Computed values

Within DFT-r2SCAN, HfN4Zn4 (No. 1) is found to have a volume of the unit cell (27 atoms) of 318.6 Å³.
Ge2NbTi2Zr (No. 99) was studied in optPBE-vdW, where its unit cell volume (Z = 1) equals 104.7 Å³.
Within DFT-PBEsol, B2 AlCo is found to have a unit cell volume of 22.50 Å³, a number of formula units Z of 1 and a volume per atom of 11.25 Å³.
Within DFT-PBEsol, B4C4CaTi (No. 83) is found to have a volume of the unit cell (Z = 1) of 90.65 Å³.
Within DFT-PBEsol, Ga2LaSrZn2 (No. 164) is found to have a unit cell volume of 139.6 Å³ and a number of formula units Z of 1.
AlAs3Ga2 (No. 156) was studied in DFT-PBEsol, where its conventional cell volume (Z = 2) equals 272.6 Å³ and its volume per atom equals 22.71 Å³.
Within PET-OMAD-S (machine-learned potential), AlIn3Pt4 (No. 139) is found to have a unit cell volume of 267.8 Å³ and a number of formula units Z of 2.
MgMo2N4Zn (No. 164) was studied in DFT-PBEsol, where its unit-cell volume (8 atoms) equals 78.12 Å³.
Lu2TaNbO8 (C2) was studied in SevenNet-l3i5 (machine-learned potential), where its unit cell volume (24 atoms) equals 289.5 Å³ and its volume per atom equals 12.06 Å³.
Within DFT-r2SCAN, BaCsOs4P4 (No. 123) is found to have a volume of the unit cell of 215.3 Å³ and a number of atoms in the cell of 10.
Within DFT-r2SCAN, CuAu14Ga (Amm2) is found to have a volume of the conventional unit cell (Z = 2) of 547.8 Å³.
Ag8Pt (No. 139) was studied in r²SCAN+rVV10, where its volume of the unit cell equals 299.5 Å³, its number of atoms in the cell equals 18 and its volume per atom equals 16.64 Å³.
LaOs3Si2 (No. 191) was studied in DFT-PBEsol, where its volume of the conventional unit cell (6 atoms) equals 99.72 Å³ and its volume per atom equals 16.62 Å³.
Within DFT (LDA), ZrTiAu (I4mm) is found to have a volume of the conventional unit cell of 108.1 Å³ and a number of formula units Z of 2.
MgZnSSe (Pm) was studied in DFT-PBEsol, where its volume of the conventional unit cell equals 179.8 Å³ and its number of atoms in the cell equals 8.
Within DFT-r2SCAN, C3N2NbSi4 (No. 166) is found to have a cell volume (hexagonal axes, Z = 3) of 270.3 Å³.